{"formula": "Sc2NbSiO7", "sg": "Cm", "xc": "PET-OMat-S (machine-learned potential)", "volume of the unit cell [Å³]": 292.1, "number of atoms in the cell": 22}
{"formula": "tetragonal MgZn₃S₄ (magnesium zinc sulfide)", "sg": "P-4m2", "xc": "WC", "conventional cell volume [Å³]": 160.1, "number of formula units Z": 1}
{"formula": "rhombohedral LuTiNbO₆ (lutetium titanium niobium oxide)", "sg": "R3", "xc": "r²SCAN", "volume of the conventional unit cell (hexagonal axes, 27 atoms) [Å³]": 355.6, "volume per atom [Å³]": 13.17}
{"formula": "rhombohedral Nb₃O (niobium oxide)", "sg": "R-3c", "xc": "r²SCAN", "volume of the conventional unit cell (hexagonal axes) [Å³]": 357.1, "number of atoms in the cell": 24}
{"formula": "tetragonal La₂Rh₃InGe₄ (lanthanum rhodium indium germanide)", "sg": "P-4m2", "xc": "r²SCAN", "volume of the unit cell (10 atoms) [Å³]": 196.8}
{"formula": "rhombohedral Li₄Au₂SiSn", "sg": "R3m", "xc": "MACE-MPA-0 (machine-learned potential)", "unit-cell volume (hexagonal axes) [Å³]": 380.0, "number of formula units Z": 3}
{"formula": "rhombohedral ordered AlP₀.₅As₀.₅", "sg": "R3m", "xc": "PBE", "unit cell volume (hexagonal axes, 12 atoms) [Å³]": 265.9}
{"formula": "monoclinic Ti₂PtPdSi₄ (titanium platinum palladium silicide)", "sg": "Pm", "xc": "MACE-MPA-0 (machine-learned potential)", "remark": "doubtful: it relaxed to a cell whose proportions differ from the given one's by over 8%", "unit-cell volume (Z = 1) [Å³]": 125.7}
{"formula": "Zn5Se2Te3", "sg": "I-4m2", "xc": "PET-OMat-S+D3(BJ) (machine-learned potential)", "cell volume V [Å³]": 518.6, "number of formula units Z": 2}
{"formula": "orthorhombic ordered Ga₀.₇₅Al₀.₂₅As", "sg": "Amm2", "xc": "r²SCAN", "cell volume (16 atoms) [Å³]": 364.5}
{"formula": "orthorhombic Ti₂AlSiGe", "sg": "Imm2", "xc": "optPBE-vdW", "volume of the unit cell [Å³]": 158.6, "number of formula units Z": 2}
{"formula": "orthorhombic intermetallic Au₄Sn₃Bi", "sg": "Cmmm", "xc": "r²SCAN", "unit-cell volume (16 atoms) [Å³]": 378.2}